Computed values

Task: estimate the optB88-vdW result for tetragonal BaMo2As2 (I4/mmm).
Answer: unit cell volume (Z = 2) 225.2 Å³

Task: estimate the PET-OMAD-S (machine-learned potential) result for La4Ga2Pb3Ge3 (C2).
Answer: unit-cell volume 648.4 Å³ and number of formula units Z 2

Q: What does GGA-PBEsol give for monoclinic La4Ni3PtZn2 (Cm)?
A: The unit cell volume is 404.8 Å³ and the number of formula units Z is 2.

Task: estimate the r²SCAN+rVV10 result for rhombohedral K4CeY3Te8 (R-3m).
Answer: volume of the conventional unit cell (hexagonal axes) 1711 Å³, number of formula units Z 3 and volume per atom 35.65 Å³

Task: estimate the GGA-PBE result for Zr3SnH (Pm-3m).
Answer: volume of the unit cell (5 atoms) 90.35 Å³

Task: estimate the MACE-MPA-0 (machine-learned potential) result for tetragonal Pb2NbTaO6 (P4/mmm).
Answer: unit cell volume 138.6 Å³, number of atoms in the cell 10 and volume per atom 13.86 Å³

Q: What does vdW-DF-cx give for tetragonal PtZn3 (I4/mmm)?
A: The unit cell volume (Z = 2) is 111.1 Å³.

Q: What does MS-B86bl give for orthorhombic Zr2ZnAl (Pmmm)?
A: The cell volume is 75.43 Å³ and the number of atoms in the cell is 4.

Task: estimate the HISS result for Cu2ZnSiS3Te (Cm).
Answer: unit cell volume 320.0 Å³, number of formula units Z 2 and volume per atom 20.00 Å³

Task: estimate the r²SCAN result for CsSn2Nb3O10 (Pmc21).
Answer: unit cell volume 489.3 Å³, number of atoms in the cell 32 and volume per atom 15.29 Å³

Task: estimate the r²SCAN+U result for Bi4CoAl7O18 (P2).
Answer: cell volume (30 atoms) 357.3 Å³

Q: What does r²SCAN give for monoclinic NdTm3S6 (P2_1/m)?
A: The cell volume is 457.8 Å³ and the number of formula units Z is 2.

Q: What does WC give for B1 TaC?
A: The unit cell volume is 88.11 Å³ and the number of formula units Z is 4.

Task: estimate the r²SCAN result for tetragonal SrTaIr2Al (I-4m2).
Answer: volume of the conventional unit cell (10 atoms) 201.3 Å³

Task: estimate the GGA-PBEsol result for Ca3HfTiMnO9 (P3m1).
Answer: volume of the unit cell 174.5 Å³ and number of atoms in the cell 15

Task: estimate the HSE result for triclinic Sr2Ga2TaNbO10 (P-1).
Answer: unit cell volume (16 atoms) 219.2 Å³ and volume per atom 13.70 Å³